Simulation summary

With DFT (r2SCAN), we obtain for AuInSr [P-6m2, hexagonal] a unscreened plasma energy of free electrons of 5.17 eV, a least unscreened plasma energy over polarisations of 5.05 eV, a plasmonic quality −ε1/ε2 at 633 nm of 0.70, a sunlight absorbed by an opaque piece of 34 % and a daylight through a 10 nm film of 42 %. Calculations on Y3Au2 [P4/mbm] with DFT (r2SCAN) yield a unscreened plasma energy of free electrons of 2.17 eV, a least unscreened plasma energy over polarisations of 1.94 eV, a lowest plasmon of 3.29 eV, a width of clear window above plasmon of 0.00 eV, a plasmonic quality −ε1/ε2 at 633 nm of 0.71 and a sunlight absorbed by an opaque piece of 37 %.